Al₁₂Ba₇K₂O₂₄Te [R3m] / r2SCAN / unit cell volume (hexagonal axes, 138 atoms) 2680 Å³